| crystal | symmetry | functional | result |
|---|---|---|---|
| In₅GaPAs₅ | #8 | DFT-r2SCAN | unit cell volume 647.3 Å³; number of atoms in the cell 24 |
| Nb₂CAs MAX phase | - | r2SCAN+rVV10 | unit cell volume 114.2 Å³; number of atoms in the cell 8 |
| disilver telluride | #62 | DFT-r2SCAN | unit cell volume 292.9 Å³; number of atoms in the cell 12 |
| Cs₂Cd₂S₃ | #12 | HSE06+D3 | unit cell volume 419.0 Å³; number of atoms in the cell 14 |
| PdCu₄Bi | #216 | DFT-HSE06 | unit cell volume 354.4 Å³; number of atoms in the cell 24; volume per atom 14.77 Å³ |
| D022 vanadium trialuminide | - | DFT-r2SCAN | unit cell volume 115.5 Å³; number of atoms in the cell 8 |
| Mn4C | Pm-3m | DFT-r2SCAN | unit cell volume (5 atoms) 63.90 Å³ |
| GaAl₂BSb₄ | #156 | DFT-r2SCAN | unit cell volume (Z = 1) 211.8 Å³ |
| Pt₂GeSi | #11 | DFT-r2SCAN | unit cell volume 126.2 Å³; number of formula units Z 2 |
| AuCuIn₄ | #123 | MACE-MPA-0 (machine-learned potential) | unit cell volume 140.8 Å³; number of formula units Z 1 |
| Sc₅RhAu₄ | #123 | DFT-r2SCAN | unit cell volume 188.6 Å³; number of formula units Z 1; volume per atom 18.86 Å³ |
| Sb₃AlPAs₃ | #6 | PET-OMAD-S (machine-learned potential) | unit cell volume 184.3 Å³; number of atoms in the cell 8 |
| Mg2GaAl9 | P4/mmm | DFT-r2SCAN | unit cell volume (12 atoms) 203.0 Å³ |
| dicopper sulfide | #96 | DFT-r2SCAN | unit cell volume 174.2 Å³; number of atoms in the cell 12 |
| ZrCd₃ | #221 | DFT-r2SCAN | unit cell volume (Z = 1) 84.48 Å³ |
| Ta₅Pb | #65 | OFR2 | unit cell volume 222.3 Å³; number of formula units Z 2; volume per atom 18.52 Å³ |
| Hf₄AuGeC₂ | #187 | r2SCAN+SOC | unit cell volume 128.4 Å³; number of atoms in the cell 8 |
| Zn₂TiPbO₆ | #146 | PBE0+SOC | unit cell volume (hexagonal axes, Z = 3) 334.2 Å³; volume per atom 11.14 Å³ |
| MgZnSi₂O₆ | #15 | rigid-ion Morse (force field) | unit cell volume (40 atoms) 444.3 Å³ |
| PdPtSi | #189 | DFT-PBE | unit cell volume 132.4 Å³; number of atoms in the cell 9 |
| TaNi | #123 | r2SCAN+rVV10 | unit cell volume 27.80 Å³; number of formula units Z 1 |
| Ag₃PTe₄ | #215 | DFT-r2SCAN | unit cell volume (8 atoms) 245.0 Å³; volume per atom 30.63 Å³ |
| B19 MoPt | - | MEAM (force field) | unit cell volume (Z = 2) 59.22 Å³ |
| Cu₂SeCl₂ | #47 | rev-vdW-DF2 | unit cell volume (Z = 1) 115.9 Å³ |
| Ca2SnO4 | Pbam | r2SCAN+rVV10 | unit cell volume 180.5 Å³; number of atoms in the cell 14; volume per atom 12.89 Å³ |
| Mg₂ZnAl₆ | #12 | HISS | unit cell volume (18 atoms) 330.6 Å³; volume per atom 18.37 Å³ |
| AuBiTe₂ | #156 | SevenNet-0 (machine-learned potential) | unit cell volume 150.5 Å³; number of atoms in the cell 4 |
| Nb2WC2 | R3m | OFR2 | unit cell volume (hexagonal axes, 15 atoms) 185.1 Å³ |
| La3GdO4Cl4 | Pmm2 | PBE+U | unit cell volume (Z = 1) 232.4 Å³ |
| MoWPt₆Ge₈ | #146 | DFT-PBEsol | unit cell volume (hexagonal axes) 739.6 Å³; number of formula units Z 3; volume per atom 15.41 Å³ |
| O3-NaTiO₂ | #166 | r2SCAN+U | unit cell volume (hexagonal axes, 12 atoms) 132.5 Å³; volume per atom 11.04 Å³ |
| Lu₃SeSF₅ | #160 | r2SCAN+rVV10 | unit cell volume (hexagonal axes) 504.3 Å³; number of atoms in the cell 30 |